Computed values

## Al2Ta (P6222), at 10 gigapascals
HSE06 hybrid DFT results
atomic volume: 15.6 Å3/atom

## LaScTaIr2 (I-4m2)
r2SCAN meta-GGA results
C11: 201 GPa
C12: 111 GPa
C13: 114 GPa
C33: 187 GPa
C44: 26.2 GPa
C66: 50.0 GPa

## PbNi6Y12 (Im-3)
r2SCAN meta-GGA results
Vzz(Y): -4.07 ×10²¹ V/m²
asymmetry parameter η of the Y EFG tensor: 0.10
Vzz(Ni): -5.98 ×10²¹ V/m²
asymmetry parameter η of the Ni EFG tensor: 0.86
Ni quadrupolar coupling constant CQ (absolute value): 23.4 MHz
frequency of the uppermost Ni NQR line: 13.1 MHz

## Sn2BeMgP4 (I-4)
r2SCAN meta-GGA results
Bader partial charge averaged over Mg sites: 1.61 e
Bader partial charge averaged over Be sites: 1.61 e
Bader partial charge averaged over Sn sites: 1.02 e
Bader partial charge averaged over P sites: -1.32 e

## GaI3O9 (P63), oxygen self-interstitial, chemical potentials set by the host's decomposition products
r2SCAN with HSE06 band edges results
energy of formation for net charge 0 with the electron chemical potential at the VBM: 1.68 eV
energy of formation for net charge -2 with the electron chemical potential at the VBM: 6.84 eV

## La2NiInO6 (P21/c)
r2SCAN+U results
site-projected magnetic moment of Ni: 1.06 Bohr magnetons

## GaSr3N3 (P63/m)
r2SCAN+rVV10 results
shear modulus: 43 GPa
Young's modulus (Y): 107 GPa

## Pt2V2S6TeSe (Cm)
DFT (PBEsol) results
atomic volume: 18.7 Å3/atom